Calculated properties

Task: estimate the r²SCAN result for glassy Al2O3-SiO2 (27.6 mol% SiO2, balance Al2O3) (remark: a learned potential made the glass).
Answer: zero-frequency dielectric constant 7.806

Q: What does r²SCAN give for glassy SiO2-ZrO2-ZnO (23 mol% ZrO2 and 11 mol% ZnO, balance SiO2) (remark: a learned potential made the glass)?
A: The zero-frequency dielectric constant is 6.991.

Task: estimate the r²SCAN result for glassy La2O3/Ta2O5-doped HfO2 (19.6 mol% La2O3 and 3.1 mol% Ta2O5) (remark: a learned potential made the glass).
Answer: zero-frequency dielectric constant 20.304

Q: What does r²SCAN give for glassy Al2O3-SiO2-BaO (34.4 mol% SiO2 and 9.4 mol% BaO, balance Al2O3) (remark: a learned potential made the glass)?
A: The zero-frequency dielectric constant is 7.523.